First-principles data

We ran PBEsol on Cd2MgHg2ZnS6 in Cm, monoclinic and found that its lowest optical phonon at the zone centre (negative if imaginary) is 25.81 cm⁻¹. When TiAgCu4 in F-43m is calculated with HSE06, the lowest optical phonon at the zone centre (negative if imaginary) is 83.44 cm⁻¹. When Ag2CdGeSe2Te2 in C2, monoclinic (+1% uniaxial strain along [010], other dimensions held) is calculated with PET-MAD-S 1.6 (machine-learned potential), the lowest optical phonon at the zone centre (negative if imaginary) is 31.20 cm⁻¹. When ZrN (zirconium nitride) in P-62m, hexagonal is calculated with HSE06, the lowest optical phonon at the zone centre (negative if imaginary) is 133.6 cm⁻¹. We ran PBEsol on intermetallic RhPt5Ni4 in P4/mmm, tetragonal and found that its lowest optical phonon at the zone centre (negative if imaginary) is 48.47 cm⁻¹. We ran r2SCAN+D3(BJ)-ATM on SrCa2As2 in P-3m1 (+2.4% biaxial strain in the (0001) plane, other dimensions held) and found that its lowest optical phonon at the zone centre (negative if imaginary) is 92.45 cm⁻¹, its mean electronic relative permittivity is 6.480, its long-wavelength refractive index (mean over directions) is 2.546 and its birefringence (extraordinary less ordinary index) is 0.085. We ran MACE-MPA-0 (machine-learned potential) on intermetallic Sc2IrCu in Fm-3m, cubic (+1.6% biaxial strain in the (110) plane) and found that its lowest optical phonon at the zone centre (negative if imaginary) is 66.04 cm⁻¹. We ran CAM-B3LYP on AgBiF4 (silver bismuth fluoride) in I41/amd, tetragonal (+1.6% biaxial strain in the (001) plane) and found that its lowest optical phonon at the zone centre (negative if imaginary) is -46.73 cm⁻¹. When NaLi2BiI6 (sodium lithium bismuth iodide) in R3, rhombohedral is calculated with r2SCAN, the lowest optical phonon at the zone centre (negative if imaginary) is 37.00 cm⁻¹. When In3AlN2As2 in R3m, rhombohedral is calculated with r2SCAN, the lowest optical phonon at the zone centre (negative if imaginary) is 44.48 cm⁻¹. We ran PBEsol on intermetallic Ta3Nb4 in I4/mmm, tetragonal (-1.6% biaxial strain in the (001) plane) and found that its lowest optical phonon at the zone centre (negative if imaginary) is 41.19 cm⁻¹. When Zn4S2SeTe in P3m1, trigonal is calculated with BEEF-vdW, the lowest optical phonon at the zone centre (negative if imaginary) is 31.78 cm⁻¹. We ran PBEsol on SrCaY2Au4Zn4 in C2/m, monoclinic (+1.2% biaxial strain in the (001) plane) and found that its lowest optical phonon at the zone centre (negative if imaginary) is 39.51 cm⁻¹. When ZrNi6Al in P4/mmm (-1.5% biaxial strain in the (110) plane) is calculated with PBEsol, the lowest optical phonon at the zone centre (negative if imaginary) is 144.5 cm⁻¹. We ran HSE06 on La3PAs2 in Immm, orthorhombic and found that its lowest optical phonon at the zone centre (negative if imaginary) is 96.53 cm⁻¹. We ran PBEsol on RbScGeCl6 in P312, trigonal (-1.5% biaxial strain in the (10-10) plane) and found that its lowest optical phonon at the zone centre (negative if imaginary) is 22.06 cm⁻¹. We ran PET-OMat-S (machine-learned potential) on TaPd2Zn in P4/mmm and found that its lowest optical phonon at the zone centre (negative if imaginary) is 103.8 cm⁻¹. We ran EAM (force field) on intermetallic FeNi3Al4 in P4/mmm, tetragonal and found that its lowest optical phonon at the zone centre (negative if imaginary) is 93.92 cm⁻¹. We ran PBEsol on Fe2NiGa in F-43m (on the lattice of Fe2NiSi) and found that its lowest optical phonon at the zone centre (negative if imaginary) is 238.5 cm⁻¹. When RbCdBiBr3Cl3 in P1, triclinic is calculated with PET-OMAD-S (machine-learned potential), the lowest optical phonon at the zone centre (negative if imaginary) is 21.37 cm⁻¹. We ran PET-OMat-S (machine-learned potential) on InAl4As3Sb2 in C2, monoclinic and found that its lowest optical phonon at the zone centre (negative if imaginary) is 68.85 cm⁻¹. When Sc2AlSi2 (scandium aluminum silicide) in Immm, orthorhombic is calculated with MACE-MPA-0 (machine-learned potential), the lowest optical phonon at the zone centre (negative if imaginary) is 143.8 cm⁻¹. When Nb3As (niobium arsenide) in Pm-3n, cubic is calculated with PET-OMat-S (machine-learned potential), the lowest optical phonon at the zone centre (negative if imaginary) is 69.38 cm⁻¹. We ran PET-MAD-S 1.6 (machine-learned potential) on GaAl3N3P in Cm, monoclinic (-1.5% biaxial strain in the (010) plane) and found that its lowest optical phonon at the zone centre (negative if imaginary) is 160.1 cm⁻¹.